compound & space group & theory & result \\
\hline
C$_6$H$_4$O$_2$N$_2$ & P$\bar{1}$ & r2SCAN+rVV10 & number of 2p electrons per nitrogen atom in filled states 2.7; mean energy of the filled nitrogen 2p states measured from the valence band edge -5.65 eV \\
KMg4Mn6O15 & Im-3m & r2SCAN+U & number of 3p electrons per potassium atom in filled states 6.0; occupied K 3p band center relative to the Fermi level -13.50 eV; number of 3d electrons per manganese atom in filled states 4.9; occupied Mn 3d band center relative to the Fermi level -4.82 eV; number of 2p electrons per oxygen atom in filled states 5.1; occupied O 2p band center relative to the Fermi level -4.18 eV \\
UCa$_{2}$Tl$_{2}$S$_{6}$ & C2/m, #12 & r2SCAN+rVV10 & number of 6s electrons per thallium atom in filled states 1.9; mean energy of the filled thallium 6s states measured from the valence band edge -3.57 eV; number of 6p electrons per thallium atom in filled states 0.9; number of 6d electrons per uranium atom in filled states 2.9; number of 5f electrons per uranium atom in filled states 2.8; mean energy of the filled uranium 5f states measured from the valence band edge -1.04 eV \\
Nd3Mn4Sn4 & Immm & r2SCAN meta-GGA & number of 5d electrons per neodymium atom in filled states 2.3; occupied Nd 5d band center relative to the Fermi level -2.14 eV; number of 3d electrons per manganese atom in filled states 5.5; occupied Mn 3d band center relative to the Fermi level -3.34 eV; number of 5s electrons per tin atom in filled states 1.4; occupied Sn 5s band center relative to the Fermi level -7.89 eV \\